Computed values

CaGa2 [R-3m] by DFT (PBEsol) => unit-cell volume (hexagonal axes, 9 atoms) 214.0 Å³
NbRh2 [Cmcm] by DFT (PBEsol) => unit-cell volume (Z = 4) 176.5 Å³
LuO [P63/mmc] by DFT (PBEsol) => unit-cell volume 50.97 Å³, number of atoms in the cell 4
Na3USn2Te6 [C2/m] by r²SCAN+rVV10 => unit-cell volume 763.9 Å³, number of formula units Z 2, volume per atom 31.83 Å³
TiP-type HfAs [P6_3/mmc] by DFT (r2SCAN) => unit-cell volume (Z = 4) 158.1 Å³
Bi2GeTe4 [R-3m] by vdW-DF-cx => unit-cell volume (hexagonal axes) 664.6 Å³, number of formula units Z 3
CsFe2As2 [I4/mmm] by DFT (r2SCAN) => unit-cell volume 243.2 Å³, number of formula units Z 2, volume per atom 24.32 Å³
Ta3Ir [Pm-3n] by BEEF-vdW => unit-cell volume 138.4 Å³, number of formula units Z 2, volume per atom 17.30 Å³
InGaP2 [R3m] by HISS => unit-cell volume (hexagonal axes, 24 atoms) 541.6 Å³
Na2TlPS4 [I-42m] by DFT (r2SCAN) => unit-cell volume 397.9 Å³, number of atoms in the cell 16, volume per atom 24.87 Å³
PbMgO3 [R3c] by DFT (r2SCAN) => unit-cell volume (hexagonal axes, 30 atoms) 361.8 Å³
ThPtP [P-6m2] by DFT (PBEsol) => unit-cell volume (3 atoms) 59.43 Å³
Mg2Zn4Se3Te3 [P3m1] by r²SCAN+rVV10 => unit-cell volume (12 atoms) 319.4 Å³, volume per atom 26.62 Å³
CsLaNi4As4 [C2/m] by rSCAN => unit-cell volume 393.0 Å³, number of atoms in the cell 20
HfPdPtAl [F-43m] by DFT (r2SCAN) => unit-cell volume (16 atoms) 261.8 Å³
CrN [P-6m2] by DFT (r2SCAN) => unit-cell volume (2 atoms) 16.98 Å³